Pt3Ni3Nb2 in R32, #155 by r²SCAN => atomic volume 14.2 Å³ per atom
BiSn3InCu3 in Pmm2, #25 by PBEsol => atomic volume 22.0 Å³ per atom
MgHg2S2Se in Cmc21 by PET-OMat-S (machine-learned potential) => atomic volume 26.8 Å³ per atom
GaZr4P in P4/mcc, #124 by r²SCAN => atomic volume 19.4 Å³ per atom
Ba3MgO4 in Pmmm by rigid-ion Morse (force field) => atomic volume 18.1 Å³ per atom
ZnIn2N in Cmcm, #63, uniaxial strain ε = -3% along [100] by r²SCAN => atomic volume 16.7 Å³ per atom
Pb7Se6Te in C2/m, #12 by HSE06 => atomic volume 30.1 Å³ per atom
cadmium germanium nitride in I-42d, #122 by HSE06 => atomic volume 13.0 Å³ per atom
Ga2Be7Cd31S40 in P1, #1 by r2SCANh => atomic volume 22.8 Å³ per atom
Al2Mn3Si4 in Cmcm, #63 by r²SCAN => atomic volume 12.9 Å³ per atom
ZrGeSb in P4/nmm, #129, uniaxial strain ε = -1% along [001] by r²SCAN => atomic volume 21.1 Å³ per atom
Cu2ZnSi0.375Sn0.625S4 in Pmn21, #31, randomly mixed alloy by r²SCAN => atomic volume 19.1 Å³ per atom